Computed values

Task: estimate the HSE06 + SOC result for electrons as charge carriers in ordered Mg0.75Cd0.25Te [P-43m, No. 215].
Answer: Seebeck coefficient α for a doping density of 1e+18/cm³ at 600 K -366 uV/K, Seebeck coefficient α for a doping density of 1e+19/cm³ at 600 K -182 uV/K and Seebeck coefficient α for a doping density of 1e+20/cm³ at 600 K -77 uV/K

Q: What does HSE06 + SOC give for electrons in tetragonal BaC2 [I4/mmm]?
A: The Seebeck coefficient α for a doping density of 1e+18/cm³ at 600 K is -570 uV/K, the Seebeck coefficient α for a doping density of 1e+19/cm³ at 600 K is -373 uV/K, the Seebeck coefficient α for a doping density of 1e+20/cm³ at 600 K is -185 uV/K and the Seebeck coefficient α for a doping density of 1e+21/cm³ at 600 K is -55 uV/K.

Task: estimate the HSE06 + SOC result for electrons as charge carriers in Cu2O3 [Fdd2, No. 43].
Answer: Seebeck coefficient α for a doping density of 1e+18/cm³ at 600 K -686 uV/K, Seebeck coefficient α for a doping density of 1e+19/cm³ at 600 K -488 uV/K, Seebeck coefficient α for a doping density of 1e+20/cm³ at 600 K -293 uV/K and Seebeck coefficient α for a doping density of 1e+21/cm³ at 600 K -116 uV/K

Q: What does HSE06 + SOC give for holes in D022 TaAl3 [I4/mmm]?
A: The Seebeck coefficient α for a doping density of 1e+18/cm³ at 600 K is -6 uV/K, the Seebeck coefficient α for a doping density of 1e+19/cm³ at 600 K is -6 uV/K, the Seebeck coefficient α for a doping density of 1e+20/cm³ at 600 K is -1 uV/K and the Seebeck coefficient α for a doping density of 1e+21/cm³ at 600 K is 47 uV/K.

Task: estimate the HSE06 + SOC result for hole-type charge carriers in Sr3Ga2N4 [C2/c, No. 15].
Answer: Seebeck coefficient α for a doping density of 1e+18/cm³ at 600 K 628 uV/K, Seebeck coefficient α for a doping density of 1e+19/cm³ at 600 K 431 uV/K, Seebeck coefficient α for a doping density of 1e+20/cm³ at 600 K 242 uV/K and Seebeck coefficient α for a doping density of 1e+21/cm³ at 600 K 98 uV/K

Task: estimate the r2SCAN + SOC result for hole-type charge carriers in YGa2BO6 [C2/c, No. 15].
Answer: Seebeck coefficient α for a doping density of 1e+18/cm³ at 600 K 778 uV/K, Seebeck coefficient α for a doping density of 1e+19/cm³ at 600 K 580 uV/K, Seebeck coefficient α for a doping density of 1e+20/cm³ at 600 K 383 uV/K and Seebeck coefficient α for a doping density of 1e+21/cm³ at 600 K 200 uV/K

Task: estimate the HSE06 + SOC result for hole-type charge carriers in Ba2Bi2O5 [P2_1/c, No. 14].
Answer: Seebeck coefficient α for a doping density of 1e+18/cm³ at 600 K 698 uV/K, Seebeck coefficient α for a doping density of 1e+19/cm³ at 600 K 500 uV/K, Seebeck coefficient α for a doping density of 1e+20/cm³ at 600 K 306 uV/K and Seebeck coefficient α for a doping density of 1e+21/cm³ at 600 K 134 uV/K

Q: What does HSE06 + SOC give for electrons as charge carriers in AgBiP2S6 [P-1, No. 2]?
A: The Seebeck coefficient α for a doping density of 1e+18/cm³ at 600 K is -519 uV/K, the Seebeck coefficient α for a doping density of 1e+19/cm³ at 600 K is -323 uV/K, the Seebeck coefficient α for a doping density of 1e+20/cm³ at 600 K is -147 uV/K and the Seebeck coefficient α for a doping density of 1e+21/cm³ at 600 K is -33 uV/K.

Task: estimate the r2SCAN + SOC result for holes in ZrPdSi [Pnma] (remark: The undoped crystal's own electrons and holes change the coefficient by 10 μV/K or more up to 10²¹ per cm³ at 300 K, up to 10²¹ at 600 K and up to 10²¹ at 900 K, and the second set's often at heavier doping and lower temperature too. Those values, of which some even have their sign reversed, hang on the overlap, and on giving electrons and holes the same relaxation time. HSE06 gives these bands no gap).
Answer: Seebeck coefficient α for a doping density of 1e+18/cm³ at 600 K -10 uV/K, Seebeck coefficient α for a doping density of 1e+19/cm³ at 600 K -9 uV/K, Seebeck coefficient α for a doping density of 1e+20/cm³ at 600 K 4 uV/K and Seebeck coefficient α for a doping density of 1e+21/cm³ at 600 K 66 uV/K

Q: What does HSE06 + SOC give for electrons as charge carriers in Ba2BiSbO6 [C2/m, No. 12]?
A: The Seebeck coefficient α for a doping density of 1e+18/cm³ at 600 K is -566 uV/K, the Seebeck coefficient α for a doping density of 1e+19/cm³ at 600 K is -370 uV/K, the Seebeck coefficient α for a doping density of 1e+20/cm³ at 600 K is -196 uV/K and the Seebeck coefficient α for a doping density of 1e+21/cm³ at 600 K is -75 uV/K.

Task: estimate the r2SCAN + SOC result for electrons as charge carriers in La2O2(SO4) [C2/c, No. 15].
Answer: Seebeck coefficient α for a doping density of 1e+18/cm³ at 600 K -717 uV/K, Seebeck coefficient α for a doping density of 1e+19/cm³ at 600 K -520 uV/K, Seebeck coefficient α for a doping density of 1e+20/cm³ at 600 K -326 uV/K and Seebeck coefficient α for a doping density of 1e+21/cm³ at 600 K -159 uV/K

Task: estimate the HSE06 + SOC result for hole-type charge carriers in KSbO2 [C2/c, No. 15].
Answer: Seebeck coefficient α for a doping density of 1e+18/cm³ at 600 K 753 uV/K, Seebeck coefficient α for a doping density of 1e+19/cm³ at 600 K 555 uV/K, Seebeck coefficient α for a doping density of 1e+20/cm³ at 600 K 357 uV/K and Seebeck coefficient α for a doping density of 1e+21/cm³ at 600 K 166 uV/K

Q: What does r2SCAN + SOC give for electrons as charge carriers in TiS3 [P2_1/m, No. 11] (remark: The undoped crystal's own electrons and holes change the coefficient by 10 μV/K or more up to 10¹⁹ per cm³ at 600 K and up to 10¹⁹ at 900 K, and the second set's often at heavier doping and lower temperature too. Those values, of which some even have their sign reversed, hang on the gap, and on giving electrons and holes the same relaxation time. r2SCAN usually makes a gap too narrow. HSE06 gives these bands a gap of 1.08 eV)?
A: The Seebeck coefficient α for a doping density of 1e+18/cm³ at 600 K is -199 uV/K, the Seebeck coefficient α for a doping density of 1e+19/cm³ at 600 K is -398 uV/K, the Seebeck coefficient α for a doping density of 1e+20/cm³ at 600 K is -221 uV/K and the Seebeck coefficient α for a doping density of 1e+21/cm³ at 600 K is -80 uV/K.

Task: estimate the r2SCAN + SOC result for electrons as charge carriers in SiAsSe3 [R-3, No. 148].
Answer: Seebeck coefficient α for a doping density of 1e+18/cm³ at 600 K -669 uV/K, Seebeck coefficient α for a doping density of 1e+19/cm³ at 600 K -471 uV/K, Seebeck coefficient α for a doping density of 1e+20/cm³ at 600 K -277 uV/K and Seebeck coefficient α for a doping density of 1e+21/cm³ at 600 K -109 uV/K

Task: estimate the HSE06 + SOC result for electrons as charge carriers in Pu2C3-type Y2C3.
Answer: Seebeck coefficient α for a doping density of 1e+18/cm³ at 600 K -7 uV/K, Seebeck coefficient α for a doping density of 1e+19/cm³ at 600 K -8 uV/K, Seebeck coefficient α for a doping density of 1e+20/cm³ at 600 K -12 uV/K and Seebeck coefficient α for a doping density of 1e+21/cm³ at 600 K -45 uV/K

Q: What does HSE06 + SOC give for hole-type charge carriers in Ag2Sc2TiS6 [P-31m, No. 162]?
A: The Seebeck coefficient α for a doping density of 1e+18/cm³ at 600 K is 614 uV/K, the Seebeck coefficient α for a doping density of 1e+19/cm³ at 600 K is 419 uV/K, the Seebeck coefficient α for a doping density of 1e+20/cm³ at 600 K is 247 uV/K and the Seebeck coefficient α for a doping density of 1e+21/cm³ at 600 K is 111 uV/K.